First-principles data

orthorhombic Co6 Nb1 Sn3 Zr2 in Immm was studied in PET-OMat-S (machine-learned potential), where its conventional cell volume (24 atoms) equals 366.6 Å³.
CdMoF6 in R-3 was studied in DFT-PBEsol, where its unit cell volume (hexagonal axes) equals 369.6 Å³ and its number of atoms in the cell equals 24.
Within PBE+U, orthorhombic Ca1 O6 Pb1 Ti2 in Pmm2 (remark: doubtful: it relaxed to a cell whose proportions differ from the given one's by over 8%) is found to have a unit cell volume (Z = 1) of 125.1 Å³ and a volume per atom of 12.51 Å³.
tetragonal In1 Np2 Rh2 in P4/mbm was studied in DFT (r2SCAN), where its cell volume V (10 atoms) equals 214.2 Å³ and its volume per atom equals 21.42 Å³.
Within DFT (r2SCAN), monoclinic Cl1 Pr3 S8 Si2 in C2/c is found to have a volume of the unit cell (56 atoms) of 1332 Å³.
tetragonal F6 Li1 Mg1 Pd1 in P42nm was studied in DFT (r2SCAN), where its volume of the unit cell equals 200.5 Å³ and its number of formula units Z equals 2.
Within DFT (r2SCAN), tetragonal Hf1 In1 Pt9 Ti1 in I4/mmm is found to have a volume of the unit cell (Z = 4) of 758.1 Å³.
tetragonal Bi2 Ga1 In1 in I-42d was studied in PET-MAD-S 1.6 (machine-learned potential), where its unit cell volume equals 561.6 Å³ and its number of formula units Z equals 4.
Within DFT-PBEsol, tetragonal Na2 S4 Sn1 Zn1 in I-42m is found to have a volume of the conventional unit cell (Z = 2) of 392.0 Å³.
RuNiAl2 in Cmmm was studied in PW91, where its unit cell volume (16 atoms) equals 207.2 Å³.
Within r2SCAN+U, Ac6PuO12 in R-3 is found to have a volume of the conventional unit cell (hexagonal axes) of 1040 Å³ and a number of formula units Z of 3.
tetragonal Hg1 K2 Se2 in I4/mmm was studied in PET-OMat-S (machine-learned potential), where its volume of the unit cell (Z = 2) equals 396.7 Å³.